First-principles data

Crystal & Symmetry & Method & Mean Bader basin volume (W) [Å³] & Mean Bader basin volume (Mo) [Å³] & Mean Bader basin volume (Se) [Å³] & Mean Bader basin volume (S) [Å³] \\
\hline
trigonal WMoSe$_{3}$S & P3m1, trigonal & r2SCAN+rVV10 & 14.1 & 13.3 & 23.6 & 21.9 \\